Computed values

compound, symmetry, case, functional, remark, result
Ti4ZnN3, P6_3/mmc, -, r2SCAN meta-GGA, -, electron-phonon interaction constant λ_el-ph 0.73; percentage of the electron-phonon coupling constant λ from the three lowest branches 42 %; superconducting transition temperature 4.8 K; superconducting critical temperature T_c (anisotropic calculation) 7.6 K; McMillan T_c 5.9 K; Allen-Dynes superconducting critical temperature 6.1 K
SrTiO3, -, "N migration by the vacancy mechanism, tetragonal, on O's site, paired with a vacancy of O, charge +1", RPA+ on r2SCAN's orbitals, The test that the top is a first-order saddle didn't settle; this method missed its lab check, migration energy for three-dimensional diffusion 1.46 eV
WYN2, Pnma, (011) surface, r2SCAN+rVV10, -, vacuum work function 2.42 eV
CuAu-ordered AlGaN2, -, at 12 gigapascals, DFT (PBEsol), -, wavenumber of the lowest-lying optical phonon at the Brillouin zone centre (negative if imaginary) 252.8 cm^-1; mean phonon thermal conductivity κ_ph at a temperature of 300 K 182.6 W/m·K; in-plane (⊥ c) lattice thermal conductivity at room temperature 199.4 W/m·K; mean κ_lat of the monoisotopic crystal at room temperature 201.7 W/m·K
La2BaO2, I4/mmm, under biaxial strain of +2% in the (110) plane, DFT (PBEsol), -, cell volume per atom 34.0 A^3/atom
Cs2Se2Br, C2/m, -, r2SCAN+rVV10, -, nearest-neighbour spacing d(Se–Se) 2.46 Å; distance between the nearest cesium and bromine atoms 3.44 Å
V11Fe, Immm, -, r2SCAN meta-GGA, -, ρλ along the worst axis 7.81 ×10⁻¹⁶ Ω m²; degree of transport spin polarisation 21 %
Y2Pt3GaSn4, P-4m2, -, r2SCAN meta-GGA, -, DOS(E_F) (with SOC) 0.23 per eV per atom
SrO(100) deposited on monoclinic HfZrO4(001) [ferroelectric hafnia (100)], -, -, r2SCAN+rVV10, -, work of separation 1.42 J/m²; closest atomic contact across the interface 2.15 Å; interface dipole Δ -3.09 eV
W5B21, P63/m, -, BEEF-vdW, "in the model cell's axes, which needn't be the real crystal's", elastic constant C11 611 GPa; elastic constant C12 108 GPa; elastic constant C13 145 GPa; elastic constant C33 527 GPa; elastic constant C44 258 GPa; elastic constant C66 252 GPa
TaSr2Na3O6, Fddd, (010) surface, r2SCAN meta-GGA, -, surface ionization potential 4.18 eV
Al2BaTe4, P4/nbm, "Si-for-Al substitution (SiAl), growth environment most conducive to this defect, lattice site 2c (0.75, 0.25, 0)", r2SCAN+rVV10 with HSE06 band edges, -, midgap formation energy 0.32 eV